1. C2INO [#2], at 2 GPa: rVV10 (remark: without LO-TO splitting) maximum zone-center phonon frequency (no LO-TO splitting) 2187 1/cm
2. InSb4Te7 [#164]: r2SCAN+rVV10 bare conduction-electron plasma energy Ep 1.46 eV, smallest principal value of unscreened ħω_p 0.89 eV, lowest volume plasmon energy Ep 16.09 eV, interband threshold energy Eib 0.33 eV, solar absorptance αs (opaque) 35 %, light transmittance τv of a 10 nm layer 9 %
3. (100) Sn2Te5 surface [#12], terminated by SnTe over Te, from the bulk band edges: r2SCAN+rVV10 surface IP 4.49 eV
4. (110) IrZrHf2N surface [#63], 9.3 Å film: HSE06 N(E) within ~0.2 eV of EF 0.525 states/eV per atom
5. LiHg2AlS4 [I-4]: r2SCAN distance to the convex hull 20 meV/atom, cohesive energy 3.08 eV per atom, ρ 5.19 g/cm3, formation enthalpy with spin-orbit coupling -0.844 eV per atom
6. ordered Ba0.5Sr1.5Si [#26], at 300 K: r2SCAN phononic part of the thermal conductivity 1.1 W m-1 K-1, lattice thermal conductivity κ_pure of isotopically pure material 1.1 W m-1 K-1, phonon thermal conductivity for a grain size of 100 nm 0.84 W m-1 K-1, lattice thermal diffusivity 0.93 mm²/s, CV per unit volume 1.15 MJ/(m³ K), heat-capacity-weighted anharmonic linewidth-to-frequency ratio in percent 2.4
7. Cu2CrBr6 [R3], on the lattice of Cu2CrCl6: HSE06 computed band-gap energy 0.00 eV
8. BaGa2(P2O7)2 [P-1]: r2SCAN volume per atom 13.1 Å³ per atom
9. AgCrGe2 [#38]: r2SCAN ρ 6.65 g/cm3, energy above the convex hull of competing phases 46 meV/atom, cohesive energy 3.49 eV per atom, total DOS at the Fermi energy 0.18 per eV per atom
10. PdPbRbF6 [#74]: HSE06 highest Pd on-site moment magnitude within atom-centered spheres 0.62 μ_B
11. (-111) Tm4B3C4 surface [#2]: r2SCAN surface energy γ 1.31 J/m²
12. Ta9Y3O26F [#11]: r2SCANh (remark: the magnetic order is undecided) maximum local magnetic moment 0.13 μ_B, saturation magnetisation μ_0M_s 0.02 T
13. KBaSeBr [P4/mmm]: HSE06 computed Eg (direct) 3.249 eV
14. ErMg(110) [Pm-3m]/Te(10-10) [P3121]: r2SCAN+rVV10 with HSE06 band edges (remark: this method failed a lab check: a barrier's change between two metals on one substrate; 4f levels left out) n-type SBH 0.45 eV, p-type SBH -0.04 eV
15. ZnAs [#2]: r2SCAN interband part of Im ε(ω) at a photon energy of 3 eV 15, interband part of Im ε(ω) at a photon energy of 5 eV 12
16. amorphous Ti0.7Zr0.3O2: r2SCAN with HSE06's shift (remark: a learned potential made the glass) computed Tauc-plot optical bandgap 4.092 eV, refractive index at 633 nm 2.348
17. Au3Ti [#166]: r2SCAN+D3(BJ) computed band-gap energy 0.00 eV
18. AlY2Ca [#123]: r2SCAN formation energy from the elements -0.16 eV per atom
19. Zn3PbSSe3 [#25]: PBEsol lowest Γ-point phonon frequency excluding acoustic modes (imaginary reported as negative) 14.92 1/cm, mean clamped-ion dielectric constant 8.069, mean long-wavelength refractive index 2.841
20. Al(110) [Fm-3m] deposited on CdF2(110) [Fm-3m], fit 3: r2SCAN+rVV10 smallest cross-interface atomic separation 1.84 Å, interfacial dipole energy 0.267 eV
21. FeRh6Al [C2/m]: r2SCAN Fe–Rh nearest-neighbor distance 2.66 Å, Rh–Al nearest-neighbor distance 2.66 Å, Rh–Rh nearest-neighbor distance 2.66 Å
22. GaSrLiN2 [#12]: r2SCAN electron m* (∥ a) 0.25 m_e, electron effective mass along the b axis 0.27 m_e, electron effective mass along c 0.29 m_e
23. KPrO2(10-14) [R-3m] deposited on Si2CN4(100) [Aea2]: r2SCAN+rVV10 with HSE06 band edges (remark: 4f levels left out) valence band lineup (KPrO2 measured from Si2CN4) 0.357 eV, conduction band lineup (KPrO2 measured from Si2CN4) -0.387 eV
24. BiIn7Rb2 [#115]: r2SCAN magnitude of the Bi quadrupole coupling constant 410 MHz, highest zero-field quadrupole resonance frequency of the Bi nuclei 68.4 MHz